## F6 Fe1 Na1 Sr1 (space group #19)
DFT (r2SCAN) results
remark: the magnetic order is undecided
net magnetic moment: 5.00 μB per formula unit

## Ge2 Np1 Rh2 (space group #139)
TASK results
total magnetic moment: 4.62 μB/formula unit

## Hf1 Se1 Te1 (space group #156)
r2SCAN+rVV10 results
total spin moment per formula unit: 0.00 μB

## Bi2 Ca1 Mg2 (space group #164)
r2SCAN+rVV10 results
magnetic moment: 0.00 μB/formula unit

## Br1 C1 Ce1 N2 (space group #11)
DFT (r2SCAN) results
total spin moment: 0.00 μB per formula unit

## InGeTe2 (space group R-3m)
r2SCAN+rVV10 results
total magnetic moment: 0.00 μB/formula unit

## Co2 N1 Ni1 Pt1 (space group #123)
DFT (r2SCAN) results
total magnetic moment per formula unit: 4.54 μB

## Au3 Eu1 Si1 (space group #129)
PBE+U results
net magnetic moment per f.u.: 0.00 μ_B